Calculated properties

| formula | symmetry | functional | result |
|---|---|---|---|
| Sc5CuZn4 | P4/mmm | r²SCAN | average partial charge on scandium by Bader partitioning 1.46 e; average partial charge on copper by Bader partitioning -1.58 e; average partial charge on zinc by Bader partitioning -1.43 e |
| K3NaH4 | Cmmm | r²SCAN | average partial charge on potassium by Bader partitioning 0.77 e; average partial charge on sodium by Bader partitioning 0.85 e; average partial charge on hydrogen by Bader partitioning -0.79 e |
| CdNiPt2O6 | Cmmm | r2SCAN+U | average partial charge on cadmium by Bader partitioning 1.35 e; average partial charge on nickel by Bader partitioning 1.08 e; average partial charge on platinum by Bader partitioning 1.64 e; average partial charge on oxygen by Bader partitioning -0.95 e |
| Zn8Ga | I4/mmm | r²SCAN | average partial charge on zinc by Bader partitioning 0.02 e; average partial charge on gallium by Bader partitioning -0.13 e |
| AgAuGa2S4 | I-4 | r²SCAN | average partial charge on silver by Bader partitioning 0.45 e; average partial charge on gold by Bader partitioning 0.20 e; average partial charge on gallium by Bader partitioning 1.32 e; average partial charge on sulfur by Bader partitioning -0.82 e |
| Ba3PtGe3 | C2/m | r²SCAN | average partial charge on barium by Bader partitioning 1.18 e; average partial charge on platinum by Bader partitioning -1.21 e; average partial charge on germanium by Bader partitioning -0.77 e |
| C4H14Cl4N2Pd | P21/c | r2SCAN+rVV10 | average partial charge on nitrogen by Bader partitioning -1.13 e; average partial charge on hydrogen by Bader partitioning 0.23 e; average partial charge on palladium by Bader partitioning 0.69 e; average partial charge on carbon by Bader partitioning 0.15 e; average partial charge on chlorine by Bader partitioning -0.57 e |
| Mo4GaSiC2 | P-6m2 | r²SCAN | average partial charge on molybdenum by Bader partitioning 0.90 e; average partial charge on gallium by Bader partitioning -0.26 e; average partial charge on silicon by Bader partitioning -0.38 e; average partial charge on carbon by Bader partitioning -1.47 e |
| elpasolite K2NaLuF6 | - | r²SCAN | average partial charge on potassium by Bader partitioning 0.91 e; average partial charge on sodium by Bader partitioning 0.90 e; average partial charge on lutetium by Bader partitioning 2.31 e; average partial charge on fluorine by Bader partitioning -0.84 e |
| La5Ag2C2 | Pbam | r²SCAN | average partial charge on lanthanum by Bader partitioning 1.20 e; average partial charge on silver by Bader partitioning -1.64 e; average partial charge on carbon by Bader partitioning -1.36 e |
| TiAu8Al2 | C2/m | r²SCAN | average partial charge on titanium by Bader partitioning 1.59 e; average partial charge on gold by Bader partitioning -0.70 e; average partial charge on aluminum by Bader partitioning 2.02 e |
| CeScNi2Ge2 | P-3m1 | r²SCAN | average partial charge on cerium by Bader partitioning 1.52 e; average partial charge on scandium by Bader partitioning 1.55 e; average partial charge on nickel by Bader partitioning -0.64 e; average partial charge on germanium by Bader partitioning -0.89 e |
| LiTiCoH6 | F-43m | r²SCAN | average partial charge on lithium by Bader partitioning 0.89 e; average partial charge on titanium by Bader partitioning 1.58 e; average partial charge on cobalt by Bader partitioning 0.14 e; average partial charge on hydrogen by Bader partitioning -0.43 e |
| HoAuPb | F-43m | r²SCAN | average partial charge on holmium by Bader partitioning 1.68 e; average partial charge on gold by Bader partitioning -1.40 e; average partial charge on lead by Bader partitioning -0.28 e |
| Ba7I2Cl12 | P-6 | r2SCAN+rVV10 | average partial charge on barium by Bader partitioning 1.60 e; average partial charge on iodine by Bader partitioning -0.76 e; average partial charge on chlorine by Bader partitioning -0.81 e |
| Sr2ZnBi5 | I4mm | r2SCAN+rVV10 | average partial charge on strontium by Bader partitioning 1.35 e; average partial charge on zinc by Bader partitioning -0.08 e; average partial charge on bismuth by Bader partitioning -0.53 e |
| Zn2InGaO5 | Cm | r²SCAN | average partial charge on zinc by Bader partitioning 1.32 e; average partial charge on indium by Bader partitioning 1.95 e; average partial charge on gallium by Bader partitioning 1.94 e; average partial charge on oxygen by Bader partitioning -1.31 e |
| La8ScMg2 | C2/m | r²SCAN | average partial charge on lanthanum by Bader partitioning 0.10 e; average partial charge on scandium by Bader partitioning 0.15 e; average partial charge on magnesium by Bader partitioning -0.47 e |
| Hf2NiAu3 | P4mm | r²SCAN | average partial charge on hafnium by Bader partitioning 1.82 e; average partial charge on nickel by Bader partitioning -0.53 e; average partial charge on gold by Bader partitioning -1.04 e |
| C10H10Br4I2N2O2U | P-1 | r2SCAN+rVV10 | average partial charge on nitrogen by Bader partitioning -1.35 e; average partial charge on hydrogen by Bader partitioning 0.21 e; average partial charge on uranium by Bader partitioning 2.78 e; average partial charge on carbon by Bader partitioning 0.17 e; average partial charge on oxygen by Bader partitioning -0.93 e; average partial charge on iodine by Bader partitioning 0.23 e |
| BaMnGe2Cl8 | P-1 | r2SCAN+U+rVV10 | average partial charge on barium by Bader partitioning 1.66 e; average partial charge on manganese by Bader partitioning 1.45 e; average partial charge on germanium by Bader partitioning 1.16 e; average partial charge on chlorine by Bader partitioning -0.68 e |
| ZrCu3Ga | P21/m | r²SCAN | average partial charge on zirconium by Bader partitioning 1.57 e; average partial charge on copper by Bader partitioning -0.52 e; average partial charge on gallium by Bader partitioning -0.01 e |
| Mg4In5Al | P4/m | r²SCAN | average partial charge on magnesium by Bader partitioning 1.44 e; average partial charge on indium by Bader partitioning -0.94 e; average partial charge on aluminum by Bader partitioning -1.05 e |
| Zr2RuRh | P4/mmm | r²SCAN | average partial charge on zirconium by Bader partitioning 1.56 e; average partial charge on ruthenium by Bader partitioning -1.56 e; average partial charge on rhodium by Bader partitioning -1.57 e |
| Tl4Y3US8 | R-3m | r2SCAN+rVV10 | average partial charge on thallium by Bader partitioning 0.60 e; average partial charge on yttrium by Bader partitioning 2.01 e; average partial charge on uranium by Bader partitioning 1.95 e; average partial charge on sulfur by Bader partitioning -1.30 e |
| CaEuPd4Tl2 | P-6m2 | r²SCAN | average partial charge on calcium by Bader partitioning 1.40 e; average partial charge on europium by Bader partitioning 1.35 e; average partial charge on palladium by Bader partitioning -0.69 e; average partial charge on thallium by Bader partitioning 0.01 e |
| NiZn8Ga2 | C2/m | r²SCAN | average partial charge on nickel by Bader partitioning -0.46 e; average partial charge on zinc by Bader partitioning 0.09 e; average partial charge on gallium by Bader partitioning -0.12 e |
| Ag2ThBr6 | Pnnm | r2SCAN+rVV10 | average partial charge on silver by Bader partitioning 0.53 e; average partial charge on thorium by Bader partitioning 2.45 e; average partial charge on bromine by Bader partitioning -0.59 e |
| tetragonal chromium monoboride | - | r²SCAN | average partial charge on chromium by Bader partitioning 0.84 e; average partial charge on boron by Bader partitioning -0.84 e |
| Y2Ga5Al | I4/mmm | r²SCAN | average partial charge on yttrium by Bader partitioning 1.44 e; average partial charge on gallium by Bader partitioning -0.58 e; average partial charge on aluminum by Bader partitioning 0.00 e |
| Li3LaU2Se6 | C2/m | r²SCAN | average partial charge on lithium by Bader partitioning 0.91 e; average partial charge on lanthanum by Bader partitioning 1.79 e; average partial charge on uranium by Bader partitioning 1.83 e; average partial charge on selenium by Bader partitioning -1.36 e |
| CuHfSnS4 | Imma | r²SCAN | average partial charge on copper by Bader partitioning 0.62 e; average partial charge on hafnium by Bader partitioning 2.19 e; average partial charge on tin by Bader partitioning 1.40 e; average partial charge on sulfur by Bader partitioning -1.05 e |